Calculations on La5Ga2Sb2 (No. 64) with r2SCAN yield a M_tot per f.u. of 0.98 μB.
Calculations on SmAu4Si2 (Cmmm) with r2SCAN (remark: 4f moments left out) yield a M_tot per f.u. of 0.00 μB.
Calculations on NdCo2P2 (No. 139) with PBEsol yield a M_tot per f.u. of 4.49 μB.
With r²SCAN+U, we obtain for Li2VO(SO4)2 (No. 108) a M_tot per f.u. of 0.00 μB.
Calculations on Na2NiF5 (P4/m) with r²SCAN+U yield a M_tot per f.u. of 0.00 μB.
With r²SCAN+rVV10, we obtain for wurtzite InN a M_tot per f.u. of 0.00 μB.
With r2SCAN, we obtain for HfZrTiIn (No. 129) a M_tot per f.u. of 0.00 μB.
With r²SCAN+rVV10, we obtain for ZnCr2Te4 (No. 227) a M_tot per f.u. of 6.00 μB.
With r²SCAN+rVV10, we obtain for KMgInSb2 (No. 67) a M_tot per f.u. of 0.00 μB.
With r2SCAN, we obtain for ilmenite-type ZnSnO3 (No. 148) a M_tot per f.u. of 0.00 μB.
With r2SCAN, we obtain for RuPt (No. 166) (remark: the magnetic order is undecided) a M_tot per f.u. of 0.29 μB.
With r²SCANh, we obtain for Ag40TiSi7O32 (No. 8) a M_tot per f.u. of 0.00 μB.